We ran r2SCAN+D4 on lithium nitrate (R-3c, rhombohedral) and found that its unit-cell volume (hexagonal axes, 30 atoms) is 279.3 Å³ and its volume per atom is 9.310 Å³.
We ran Tersoff (force field) on GeSi5 (P-3m1, trigonal) and found that its unit cell volume (12 atoms) is 245.2 Å³ and its volume per atom is 20.44 Å³.
We ran BLYP on LiNbO3-type lithium tantalate and found that its conventional cell volume (hexagonal axes, 30 atoms) is 334.5 Å³.
When Ca3NiMnO6 (R-3c, rhombohedral) is calculated with GGA-PBEsol (remark: not the ground state), the unit cell volume (hexagonal axes) is 742.9 Å³ and the number of atoms in the cell is 66.
We ran r2SCAN meta-GGA on Bi2NiO6 (P42/mnm) and found that its cell volume is 225.7 Å³ and its number of atoms in the cell is 18.
When LiSc2O3H (Immm, orthorhombic) is calculated with HSE06 hybrid DFT, the cell volume is 120.9 Å³, the number of formula units Z is 2 and the volume per atom is 8.637 Å³.
We ran MACE-MPA-0+D3(BJ) (machine-learned potential) on RbLiTa2O6 (Fm-3m, cubic) and found that its unit cell volume is 511.1 Å³, its number of atoms in the cell is 40 and its volume per atom is 12.78 Å³.
We ran r2SCAN+rVV10 on Sr2Au4SnSb3 (P-4m2, tetragonal) and found that its unit cell volume (10 atoms) is 252.3 Å³.
When HfZrPtS6 (P3m1, trigonal) is calculated with r2SCAN+D3(BJ), the unit cell volume is 190.7 Å³ and the number of formula units Z is 1.
We ran GGA-PBEsol on Mg2Sn2Se3Te3 (Cm, monoclinic) and found that its unit-cell volume is 536.3 Å³, its number of atoms in the cell is 20 and its volume per atom is 26.81 Å³.
When MgSn3O4 (Pmm2) is calculated with MACE-MPA-0+D3(BJ) (machine-learned potential), the cell volume is 141.8 Å³ and the number of formula units Z is 1.
When dolomite-type CaB2SnO6 is calculated with LAK, the volume of the unit cell (hexagonal axes, Z = 3) is 333.4 Å³.